Calculations on TaNb3N4 [P-6m2] with GGA-PBE yield a unit cell volume of 85.81 Å³ and a number of formula units Z of 1.

Calculations on CuCrSe2 [R3m] with r2SCAN+rVV10 yield a unit cell volume (hexagonal axes, 12 atoms) of 225.9 Å³.

Calculations on Cs2TlFeF6 [Fm-3m] with GGA-PBE yield a unit cell volume of 826.1 Å³, a number of atoms in the cell of 40 and a volume per atom of 20.65 Å³.

Calculations on Li6MgCl8 [Fm-3m] with LDA yield a unit cell volume of 989.9 Å³ and a number of atoms in the cell of 60.

With GGA-PBEsol, we obtain for GeSSe [Cc] a unit cell volume of 304.3 Å³ and a number of formula units Z of 4.

Calculations on Y2Co7B3 [P6/mmm] with r²SCAN yield a unit cell volume (Z = 2) of 276.5 Å³.

With r²SCAN, we obtain for ordered Sn0.4Si0.2Ge0.4 [R3m] a unit cell volume (hexagonal axes) of 809.8 Å³, a number of atoms in the cell of 30 and a volume per atom of 26.99 Å³.

Calculations on AgCu3Al3 [I4mm] with r²SCAN yield a unit cell volume (14 atoms) of 191.9 Å³.

With TM, we obtain for AlBN2 [R3m] a unit cell volume (hexagonal axes, Z = 3) of 98.16 Å³ and a volume per atom of 8.180 Å³.

With GGA-PBE, we obtain for In3AsSb2 [Imm2] a unit cell volume (12 atoms) of 409.3 Å³.

Calculations on KSb [P2_1/c] with r2SCAN+D3 yield a unit cell volume of 596.2 Å³ and a number of atoms in the cell of 16.

Calculations on hcp Tl with r²SCAN yield a unit cell volume (2 atoms) of 60.20 Å³.

With r2SCAN+rVV10, we obtain for Rb2ReBr6 [Fm-3m] a unit cell volume of 1126 Å³ and a number of formula units Z of 4.

With r2SCAN+D3(BJ)-ATM, we obtain for Sr2PdPtBi2 [Pc] a unit cell volume (12 atoms) of 339.2 Å³.

Calculations on AgSbTe2 [Amm2] with GGA-PBEsol yield a unit cell volume of 212.8 Å³, a number of formula units Z of 2 and a volume per atom of 26.60 Å³.

Calculations on InGa2 [I4/mmm] with r²SCAN yield a unit cell volume (Z = 2) of 124.3 Å³ and a volume per atom of 20.72 Å³.

With HSEsol, we obtain for CsAlI4 [I4_1/a] a unit cell volume of 1145 Å³ and a number of atoms in the cell of 24.

Calculations on TaIrPtZn [I-4m2] with SevenNet-l3i5 (machine-learned potential) yield a unit cell volume (Z = 2) of 123.6 Å³.

Calculations on W6Ag [R-3] with EAM (force field) yield a unit cell volume (hexagonal axes, 21 atoms) of 343.1 Å³ and a volume per atom of 16.34 Å³.

With r²SCAN, we obtain for ScAlSiO5 [Pbca] a unit cell volume (Z = 8) of 807.0 Å³.

Calculations on B32 LiIn with GGA-PBEsol yield a unit cell volume of 316.5 Å³ and a number of formula units Z of 8.

Calculations on CsRbNa2Cu2P2 [Pm] with LDA yield a unit cell volume of 200.4 Å³ and a number of formula units Z of 1.

With r2SCAN+rVV10, we obtain for MgCdTeSe [R3m] a unit cell volume (hexagonal axes) of 364.6 Å³ and a number of formula units Z of 3.

With MACE-MPA-0 (machine-learned potential), we obtain for Zr3Ti3WN7 [Cm] a unit cell volume (28 atoms) of 304.8 Å³.

With PBE+D3(BJ), we obtain for BiSbTe3 [Cm] a unit cell volume (20 atoms) of 634.7 Å³ and a volume per atom of 31.73 Å³.

Calculations on HfV5C3N3 [P3m1] with GGA-PBEsol yield a unit cell volume (Z = 1) of 109.2 Å³ and a volume per atom of 9.100 Å³.

With r²SCAN, we obtain for LuNbO4 [P2/c] a unit cell volume (Z = 2) of 141.3 Å³.

Calculations on Ti2Co3Ir [R-3m] with GGA-PBEsol yield a unit cell volume (hexagonal axes) of 227.5 Å³ and a number of formula units Z of 3.

Calculations on Nb8Cd [I4/mmm] with HSE yield a unit cell volume of 326.6 Å³, a number of atoms in the cell of 18 and a volume per atom of 18.14 Å³.

Calculations on ScNiAs [P6_3mc] with r2SCAN+rVV10 yield a unit cell volume (Z = 2) of 91.62 Å³ and a volume per atom of 15.27 Å³.

With PET-OMAD-S (machine-learned potential), we obtain for Pt3NiAl4 [R3] a unit cell volume (hexagonal axes, 24 atoms) of 333.2 Å³ and a volume per atom of 13.88 Å³.

With r2SCAN+U, we obtain for NiSbO2 [C222_1] a unit cell volume of 222.4 Å³ and a number of formula units Z of 4.